First-principles data

ordered Ba0.25Ca0.75Se (P6_3/mmc, No. 194) was studied in r2SCAN+rVV10, where its average on-site force constant of Ba equals 85 N/m, its average on-site force constant of Ca equals 75 N/m and its average on-site force constant of Se equals 79 N/m.

Within DFT (r2SCAN), CaNbSi2O7 (C2) is found to have an average on-site force constant of Ca of 141 N/m, an average on-site force constant of Nb of 411 N/m, an average on-site force constant of Si of 711 N/m and an average on-site force constant of O of 307 N/m.

sigma-Ni2P2O7 (P21/c) was studied in r2SCAN+U, where its average on-site force constant of Ni equals 173 N/m, its average on-site force constant of P equals 1010 N/m and its average on-site force constant of O equals 375 N/m.

Zn2VO4 (Imma) was studied in r2SCAN+U, where its average on-site force constant of Zn equals 156 N/m, its average on-site force constant of V equals 315 N/m and its average on-site force constant of O equals 202 N/m.

Within r2SCAN+U, AgFeO4 (P-1) is found to have an average on-site force constant of Ag of 233 N/m, an average on-site force constant of Fe of 339 N/m and an average on-site force constant of O of 208 N/m.

CdAlIO6 (P-31c, No. 163) was studied in DFT (r2SCAN), where its average on-site force constant of Cd equals 115 N/m, its average on-site force constant of Al equals 324 N/m, its average on-site force constant of I equals 927 N/m and its average on-site force constant of O equals 261 N/m.

Within DFT (r2SCAN), NaSbCl2F4 (P4_2/m, No. 84) is found to have an average on-site force constant of Na of 41 N/m, an average on-site force constant of Sb of 634 N/m, an average on-site force constant of Cl of 100 N/m and an average on-site force constant of F of 145 N/m.

SnIrS (P2_1/c, No. 14) was studied in DFT (r2SCAN), where its average on-site force constant of Sn equals 205 N/m, its average on-site force constant of Ir equals 241 N/m and its average on-site force constant of S equals 153 N/m.

Within DFT (r2SCAN), Ca3NbN3 (Cmcm, No. 63) is found to have an average on-site force constant of Ca of 110 N/m, an average on-site force constant of Nb of 457 N/m and an average on-site force constant of N of 175 N/m.

Within r2SCAN+U, CoGaCrO4 (P4_122, No. 91) is found to have an average on-site force constant of Co of 190 N/m, an average on-site force constant of Ga of 278 N/m, an average on-site force constant of Cr of 387 N/m and an average on-site force constant of O of 234 N/m.

Within DFT (r2SCAN), Ga2MoO6 (P4_2/mnm, No. 136) is found to have an average on-site force constant of Ga of 241 N/m, an average on-site force constant of Mo of 513 N/m and an average on-site force constant of O of 229 N/m.

Within DFT (r2SCAN), Ba3Al2N4 (C2/c, No. 15) is found to have an average on-site force constant of Ba of 96 N/m, an average on-site force constant of Al of 293 N/m and an average on-site force constant of N of 169 N/m.

Sc3GaO6 (Cmc2_1, No. 36) was studied in DFT (r2SCAN), where its average on-site force constant of Sc equals 240 N/m, its average on-site force constant of Ga equals 382 N/m and its average on-site force constant of O equals 213 N/m.

Within DFT (r2SCAN), BeSnP2 (I-42d) is found to have an average on-site force constant of Be of 130 N/m, an average on-site force constant of Sn of 201 N/m and an average on-site force constant of P of 184 N/m.

BaSn2O2(OH)2 (P2_1/m, No. 11) was studied in r2SCAN+rVV10, where its average on-site force constant of Ba equals 95 N/m, its average on-site force constant of Sn equals 242 N/m, its average on-site force constant of O equals 257 N/m and its average on-site force constant of H equals 255 N/m.

Within r2SCAN+U+rVV10, CoMn2O6 (C2/m, No. 12) is found to have an average on-site force constant of Co of 515 N/m, an average on-site force constant of Mn of 459 N/m and an average on-site force constant of O of 253 N/m.

ErSeI (Pmmn, No. 59) was studied in r2SCAN+rVV10, where its average on-site force constant of Er equals 125 N/m, its average on-site force constant of Se equals 108 N/m and its average on-site force constant of I equals 59 N/m.

Within r2SCAN+U, BiNi2ScO6 (R3, No. 146) is found to have an average on-site force constant of Bi of 446 N/m, an average on-site force constant of Ni of 194 N/m, an average on-site force constant of Sc of 220 N/m and an average on-site force constant of O of 186 N/m.

Within DFT (r2SCAN), Ag3Cu3P2S8 (P1, No. 1) is found to have an average on-site force constant of Ag of 48 N/m, an average on-site force constant of Cu of 60 N/m, an average on-site force constant of P of 301 N/m and an average on-site force constant of S of 154 N/m.

Within r2SCAN+U, TlMnF4 (C2/c, No. 15) is found to have an average on-site force constant of Tl of 32 N/m, an average on-site force constant of Mn of 403 N/m and an average on-site force constant of F of 110 N/m.

YCr2Si2 (I4/mmm) was studied in DFT (r2SCAN), where its average on-site force constant of Y equals 125 N/m, its average on-site force constant of Cr equals 152 N/m and its average on-site force constant of Si equals 170 N/m.

Li2Al2Si3O10·2H2O (Fdd2) was studied in DFT (r2SCAN), where its average on-site force constant of Li equals 38 N/m, its average on-site force constant of Al equals 488 N/m, its average on-site force constant of H equals 279 N/m, its average on-site force constant of Si equals 785 N/m and its average on-site force constant of O equals 396 N/m.

Within r2SCAN+rVV10, MnInAlTe4 (I-4, No. 82) is found to have an average on-site force constant of Mn of 89 N/m, an average on-site force constant of In of 116 N/m, an average on-site force constant of Al of 132 N/m and an average on-site force constant of Te of 103 N/m.

CaWO4 (I41/a) was studied in DFT (r2SCAN), where its average on-site force constant of Ca equals 108 N/m, its average on-site force constant of W equals 993 N/m and its average on-site force constant of O equals 271 N/m.